Simulation summary

With SCAN+rVV10, we obtain for Ir10NbTa (C2/m) a volume of the conventional unit cell of 337.9 Å³ and a number of formula units Z of 2. With r²SCAN+rVV10, we obtain for TlBaNbS4 (Pnma) a unit cell volume of 798.6 Å³ and a number of atoms in the cell of 28. Calculations on Bi2Ga3CuSe2 (P-4m2) with PBEsol yield a unit cell volume of 211.0 Å³, a number of formula units Z of 1 and a volume per atom of 26.38 Å³. Calculations on CuSn2 (I4/mcm) with PBEsol yield a volume of the conventional unit cell of 243.7 Å³ and a number of atoms in the cell of 12. Calculations on ZnSc2Mg (P4mm) with HSEsol+SOC yield a cell volume of 83.18 Å³ and a number of atoms in the cell of 4. Calculations on 2H-tungsten ditelluride with rev-vdW-DF2 yield a conventional cell volume (6 atoms) of 152.8 Å³. With r2SCAN, we obtain for Ta2NbC3 (P-62m) a volume of the conventional unit cell (Z = 1) of 72.95 Å³. Calculations on Ta5W (P4/mmm) with HSEsol yield a volume of the conventional unit cell of 103.9 Å³ and a number of atoms in the cell of 6. Calculations on Rh2Si2Se (P-3m1) with r²SCAN+rVV10 yield a conventional cell volume (Z = 1) of 80.85 Å³ and a volume per atom of 16.17 Å³. Calculations on InAuCs2Cl6 (I4/mmm) with r²SCAN+rVV10 yield a unit-cell volume (Z = 2) of 594.8 Å³ and a volume per atom of 29.74 Å³. Calculations on ThK2C6 (C2/c) with r²SCAN+rVV10 yield a unit-cell volume of 710.6 Å³, a number of atoms in the cell of 36 and a volume per atom of 19.74 Å³. Calculations on C6H2F4O2 (P21/c) with rVV10 yield a unit cell volume (Z = 2) of 291.2 Å³ and a volume per atom of 10.40 Å³.